DFT results

Formula  Theory  Result
InSe(0001) (P63/mmc)/RbLaO2(10-11) (R-3m)  r2SCAN+rVV10 with HSE06 band edges  valence band offset ΔEv (positive if lower in RbLaO2) -0.380 eV; conduction band offset ΔEc (positive if lower in RbLaO2) -4.00 eV
P63/mmc LiO(0001) on I41/a CaWO4(101)  r2SCAN+rVV10 with HSE06 band edges  valence band offset ΔEv (positive if lower in CaWO4) 1.54 eV; conduction band offset ΔEc (positive if lower in CaWO4) 0.316 eV